Computed values

Crystal, Symmetry, Functional, Atomic volume [Å^3/atom]
Cu6Se3S, R3, DFT-r2SCAN, 16.4